Calculated properties

HfTa2N (space group P4/nmm) | DFT-r2SCAN | conventional cell volume 120.8 Å³ | number of formula units Z 2
MnO (space group P42/mmc) | DFT-HSE06 (remark: doubtful) | conventional cell volume 53.86 Å³ | number of formula units Z 2
AlCuNi (space group Imma) | DFT-PBEsol | conventional cell volume 147.0 Å³ | number of formula units Z 4 | volume per atom 12.25 Å³
Al3NiLu3Ge2 (space group P-62m) | PET-OMat-S (machine-learned potential) | conventional cell volume (Z = 1) 166.0 Å³
NbFe2Ge2 (space group Pbcm) | DFT-PBE | conventional cell volume (20 atoms) 278.2 Å³
Ga2InAl7As4Sb6 (space group Pm) | DFT-PBEsol | conventional cell volume 541.0 Å³ | number of formula units Z 1 | volume per atom 27.05 Å³
Zn4MgO5 (space group I4/mmm) | MACE-MPA-0+D3(BJ) (machine-learned potential) | conventional cell volume (20 atoms) 197.1 Å³ | volume per atom 9.856 Å³
RuY2Si2 (space group P4/mbm) | r²SCAN-L | conventional cell volume 191.1 Å³ | number of atoms in the cell 10 | volume per atom 19.11 Å³